Computed values

| compound | space group | method | result |
|---|---|---|---|
| Zn2PtCe | Cmcm, no. 63 | PET-OMat-S (machine-learned potential) | unit cell volume (16 atoms) 306.6 Å³ |
| Li3Ag | Fm-3m | PBEsol | volume of the conventional unit cell (16 atoms) 258.2 Å³ |
| RbPaO3 | Pm-3m | r2SCAN | unit-cell volume 84.15 Å³; number of formula units Z 1 |
| ZrHf5O2 | C2, no. 5 | SevenNet-0 (machine-learned potential) | conventional cell volume (16 atoms) 277.8 Å³; volume per atom 17.37 Å³ |